{"compound": "Al2Nb", "space_group": "Pmmn, no. 59", "method": "HISS", "unit-cell volume (Z = 2) [Å³]": 101.1, "volume per atom [Å³]": 16.85}
{"compound": "ScAl2N3", "space_group": "I-4m2", "method": "DFT-PBEsol", "unit-cell volume (Z = 2) [Å³]": 140.0}
{"compound": "PtLa4N2Te2", "space_group": "C2/m, no. 12", "method": "r²SCAN+rVV10", "unit-cell volume [Å³]": 477.2, "number of atoms in the cell": 18}
{"compound": "Sn4AuPtMg2Ba4", "space_group": "Imm2, no. 44", "method": "PET-OMat-S (machine-learned potential)", "unit-cell volume [Å³]": 805.3, "number of atoms in the cell": 24}
{"compound": "Pb2AuMg6", "space_group": "P-62m, no. 189", "method": "DFT-r2SCAN", "unit-cell volume [Å³]": 203.4, "number of atoms in the cell": 9}
{"compound": "CoIr2Zr4", "space_group": "R-3m, no. 166", "method": "PET-OMat-S (machine-learned potential)", "unit-cell volume (hexagonal axes, 21 atoms) [Å³]": 405.6}
{"compound": "ZnCdSi2As4", "space_group": "I-4, no. 82", "method": "DFT-r2SCAN", "unit-cell volume [Å³]": 362.7, "number of formula units Z": 2}
{"compound": "ScBrI2", "space_group": "Cm, no. 8", "method": "vdW-DF3-opt2", "unit-cell volume [Å³]": 332.6, "number of formula units Z": 2, "volume per atom [Å³]": 41.57}
{"compound": "ClF8P", "space_group": "Pcca, no. 54", "method": "r²SCAN+rVV10", "unit-cell volume [Å³]": 501.2, "number of atoms in the cell": 40}
{"compound": "Pt5Rh", "space_group": "P4/mmm, no. 123", "method": "DFT-PBEsol", "unit-cell volume (6 atoms) [Å³]": 88.57}
{"compound": "ZnS2", "space_group": "Pa-3, no. 205", "method": "DFT-r2SCAN", "unit-cell volume [Å³]": 210.5, "number of formula units Z": 4}
{"compound": "Ge2SiC", "space_group": "P-6m2", "method": "rev-vdW-DF2", "unit-cell volume [Å³]": 88.42, "number of atoms in the cell": 4}
{"compound": "MgRuPBi", "space_group": "R3m", "method": "SevenNet-0 (machine-learned potential)", "unit-cell volume (hexagonal axes) [Å³]": 269.6, "number of atoms in the cell": 12}
{"compound": "Al2Nb2Ti3", "space_group": "R-3m, no. 166", "method": "DFT-r2SCAN", "unit-cell volume (hexagonal axes) [Å³]": 356.0, "number of formula units Z": 3, "volume per atom [Å³]": 16.95}
{"compound": "ScYLa", "space_group": "P3m1, no. 156", "method": "DFT-r2SCAN", "unit-cell volume (Z = 1) [Å³]": 94.32, "volume per atom [Å³]": 31.44}
{"compound": "MgAgY2", "space_group": "Fm-3m, no. 225", "method": "PET-OMat-S (machine-learned potential)", "unit-cell volume (16 atoms) [Å³]": 410.7}
{"compound": "antiperovskite InY3C", "method": "revPBE", "unit-cell volume (5 atoms) [Å³]": 120.9, "volume per atom [Å³]": 24.17}
{"compound": "NaHF2", "space_group": "R-3m, no. 166", "method": "MACE-MPA-0 (machine-learned potential)", "unit-cell volume (hexagonal axes, Z = 3) [Å³]": 152.2}
{"compound": "CrLi4S2Br3", "space_group": "P-3m1, no. 164", "method": "DFT-r2SCAN", "unit-cell volume [Å³]": 362.2, "number of atoms in the cell": 20, "volume per atom [Å³]": 18.11}
{"compound": "In3BiTe6", "space_group": "R3m, no. 160", "method": "r²SCAN+rVV10", "unit-cell volume (hexagonal axes) [Å³]": 1053, "number of atoms in the cell": 30, "volume per atom [Å³]": 35.10}
{"compound": "Co7Hf4Ge6", "space_group": "Im-3m, no. 229", "method": "PET-OMat-S (machine-learned potential)", "unit-cell volume (34 atoms) [Å³]": 482.1}
{"compound": "Be2Sn3Se3S3Br4", "space_group": "P2/m", "method": "DFT-r2SCAN", "unit-cell volume [Å³]": 928.8, "number of formula units Z": 2}
{"compound": "Pd7Cd", "space_group": "Fm-3m", "method": "DFT-r2SCAN", "unit-cell volume (Z = 4) [Å³]": 491.4, "volume per atom [Å³]": 15.36}
{"compound": "Ga5Sb2AsTe3", "space_group": "Pmm2, no. 25", "method": "DFT-r2SCAN", "unit-cell volume [Å³]": 322.1, "number of atoms in the cell": 11}
{"compound": "Nb6CN5", "space_group": "Amm2, no. 38", "method": "r²SCAN+SOC", "unit-cell volume [Å³]": 277.9, "number of atoms in the cell": 24}
{"compound": "Al2Te3", "space_group": "I-42d, no. 122", "method": "DFT-r2SCAN", "unit-cell volume (Z = 8) [Å³]": 2794}
{"compound": "K2TeF2Cl4", "space_group": "I4/mmm", "method": "DFT-HSE06", "unit-cell volume (Z = 2) [Å³]": 484.8}
{"compound": "In4Au5", "space_group": "C2/m, no. 12", "method": "DFT-r2SCAN", "unit-cell volume [Å³]": 369.4, "number of formula units Z": 2, "volume per atom [Å³]": 20.52}
{"compound": "MoTiLaCaO6", "space_group": "P2_1, no. 4", "method": "r²SCAN+U", "unit-cell volume [Å³]": 247.2, "number of atoms in the cell": 20}
{"compound": "Pt", "method": "GFN1-xTB (tight binding)", "unit-cell volume [Å³]": 69.10, "number of atoms in the cell": 4}
{"compound": "AlCdSbTe", "space_group": "Pmn2_1, no. 31", "method": "HSE06+D3", "unit-cell volume (Z = 2) [Å³]": 243.8}
{"compound": "VHf2C2", "space_group": "R-3m, no. 166", "method": "r²SCAN+D3(BJ)", "unit-cell volume (hexagonal axes, 15 atoms) [Å³]": 196.0}